First-principles data

Compound & Space group & Functional & Remark & Net moment [μB/formula unit] \\
\hline
LaCu$_{4}$Al$_{2}$ & I4/mmm, #139 & DFT-r2SCAN & - & 0.00 \\
LuCo & R$\bar{3}$m, #166 & MS-PBEl & another spin order may be lower & 1.04 \\
SnSb$_{2}$Te$_{3}$ & P$\bar{3}$m1, #164 & DFT-r2SCAN & - & 0.00 \\
ScBe$_{4}$C$_{2}$N & R3m, #160 & r2SCANh & - & 0.00 \\
TiTaCo3Ir & R3m & mBEEF & another spin order may be lower & 3.26 \\
BaB$_{4}$O$_{7}$ & Pnma, #62 & DFT-r2SCAN & - & 0.00 \\
Cd$_{2}$TeS & R3m, #160 & DFT-r2SCAN & - & 0.00 \\
CaIr$_{5}$Si$_{3}$ & P6$_{3}$/m, #176 & DFT-r2SCAN & - & 0.00 \\
normal spinel Mg2TiO4 & Fd-3m & r2SCAN+U & - & 0.00 \\
Fe$_{3}$Al & Fm$\bar{3}$m, #225 & DFT (LDA) & - & 3.23 \\
ScGa15Te8Se32 & I-4 & HSEsol & - & 0.00 \\
NaMn$_{2}$GaO$_{4}$ & I$\bar{4}$2m, #121 & DFT-r2SCAN & - & 0.00 \\